Computed values

Sc3InCN (P-3m1)
functional: r2SCAN
average QTAIM atomic volume of Sc: 10.5 Å^3
average QTAIM atomic volume of In: 32.3 Å^3
average QTAIM atomic volume of C: 17.1 Å^3
average QTAIM atomic volume of N: 15.1 Å^3

SrLa2Pt (R3m)
functional: r2SCAN
average QTAIM atomic volume of Sr: 44.7 Å^3
average QTAIM atomic volume of La: 37.7 Å^3
average QTAIM atomic volume of Pt: 38.4 Å^3